* La4Ir2Au5 [P2/m]: r²SCAN NN Ir–Ir separation 2.62 angstrom, shortest Ir–Au distance 2.73 angstrom, NN Au–Au separation 2.78 angstrom, shortest La–Ir distance 2.89 angstrom
* CoPd2F9 [C2, no. 5]: r²SCAN+U shortest Pd–F distance 1.92 angstrom, shortest Co–F distance 1.97 angstrom
* Ba3Zr2O6 [I4/mmm, no. 139]: r²SCAN shortest Zr–O distance 2.08 angstrom, shortest Ba–O distance 2.65 angstrom
* BiPdF6 [Fm-3m, no. 225]: r²SCAN shortest Pd–F distance 2.04 angstrom, shortest Bi–F distance 2.21 angstrom
* KMg6(P3O10)(P2O7)2 [P2_1/m, no. 11]: r²SCAN shortest P–O distance 1.50 angstrom, shortest Mg–O distance 2.00 angstrom, shortest K–O distance 2.71 angstrom
* Ca2NiCoSi4O12 [C2, no. 5]: r²SCAN+U shortest Si–O distance 1.59 angstrom, shortest Ni–O distance 2.06 angstrom, shortest Co–O distance 2.07 angstrom, shortest Ca–O distance 2.33 angstrom
* C13H18F3NO4 [P21]: r²SCAN+rVV10 shortest H–O distance 0.98 angstrom, shortest C–H distance 1.09 angstrom, shortest C–O distance 1.22 angstrom, shortest C–F distance 1.33 angstrom, shortest C–N distance 1.35 angstrom
* K3LiOs2O9 [P6_3/mmc, no. 194]: r²SCAN shortest Os–O distance 1.78 angstrom, shortest Li–O distance 2.14 angstrom, shortest K–O distance 2.81 angstrom
* NaYB12 [Fm-3m, no. 225]: r²SCAN NN B–B separation 1.66 angstrom, shortest Na–B distance 3.03 angstrom, shortest Y–B distance 3.03 angstrom
* YRh2Sb [P2_1/m, no. 11]: r²SCAN shortest Rh–Sb distance 2.71 angstrom, shortest Y–Rh distance 2.79 angstrom
* Y5Al2Ge [I4/mcm]: r²SCAN NN Al–Al separation 2.73 angstrom, shortest Y–Al distance 3.07 angstrom, shortest Y–Ge distance 3.23 angstrom
* TaNbO5 [Cc, no. 9]: r²SCAN shortest Nb–O distance 1.85 angstrom, shortest Ta–O distance 1.89 angstrom